Simulation summary

crystal & space group & system & theory & remark & calculated band gap [eV] \\
\hline
Pb4SnSe2Te3 & R3m & at 2 GPa & DFT-PBEsol & doubtful: the gap is so narrow that the bands may be crossed or inverted & 0.1 \\